Simulation summary

[r²SCAN+D3(BJ)] 3R-WS2 (R3m): unit-cell volume (hexagonal axes, Z = 3) = 161.6 Å³
[DFT (r2SCAN)] ordered Mg0.2Cd0.4Zn0.4O (F222): cell volume V (40 atoms) = 541.2 Å³
[DFT (PBEsol)] LuAsO4 (P4/nbm): unit cell volume = 133.3 Å³, number of atoms in the cell = 12
[r²SCAN+D4] CdZnS2 (P3m1): volume of the conventional unit cell = 88.76 Å³, number of formula units Z = 1, volume per atom = 22.19 Å³